DFT results

According to CHGNet 0.3.0 (machine-learned potential), BaSrTiZrO6 (F-43m, cubic) has a unit cell volume of 553.9 Å³ and a number of formula units Z of 4.
At the r2SCAN level, NaAlSi (P4/nmm, tetragonal) shows a volume of the conventional unit cell of 123.7 Å³ and a number of formula units Z of 2.
According to r2SCANh, LaTiO3Br (C2/m, monoclinic) has a unit cell volume of 419.5 Å³ and a number of atoms in the cell of 24.
At the PBEsol level, ScBP2 (P-3m1) shows a unit cell volume of 117.6 Å³, a number of formula units Z of 2 and a volume per atom of 14.70 Å³.